First-principles data

AgYCaS3 (Cmcm) by r²SCAN => energy above the ground-state hull 87 meV atom⁻¹, atomisation energy per atom 4.77 eV atom⁻¹, density 4.19 g/cc
CrAgO4 (P2_1/c) by r²SCAN+rVV10 => energy above the ground-state hull 66 meV atom⁻¹, atomisation energy per atom 4.28 eV atom⁻¹, density 4.70 g/cc
V4O5F7 (P1) by r²SCAN+U => energy above the ground-state hull 10 meV atom⁻¹, density 3.49 g/cc
C8H5FeNO2S (P2_1/m) by r²SCAN+rVV10 => energy above the ground-state hull 332 meV atom⁻¹, atomisation energy per atom 5.24 eV atom⁻¹, density 1.84 g/cc
PdTlF6 (P-1) by r²SCAN => energy above the ground-state hull 44 meV atom⁻¹, atomisation energy per atom 3.13 eV atom⁻¹, density 6.23 g/cc, E_form (SOC) -1.686 eV atom⁻¹
benitoite-type MgKP3O9 by r²SCAN => energy above the ground-state hull 6 meV atom⁻¹, atomisation energy per atom 5.29 eV atom⁻¹, density 2.67 g/cc
Ruddlesden–Popper Hf2Ba3S7 (I4/mmm) by r²SCAN+rVV10 => energy above the ground-state hull 5 meV atom⁻¹, atomisation energy per atom 5.68 eV atom⁻¹, density 5.26 g/cc, E_form (SOC) -2.215 eV atom⁻¹
AgMg3C4O12 (C2) by r²SCAN => energy above the ground-state hull 22 meV atom⁻¹, atomisation energy per atom 5.49 eV atom⁻¹, density 3.46 g/cc